DFT results

Compound	Symmetry	System	Theory	Direction-averaged surface stress (tensile positive) [N/m]
AgPtTeO6	C2/c, No. 15	(112) slab, terminated by 2 O over 2 O and PtTe	r2SCAN	1.2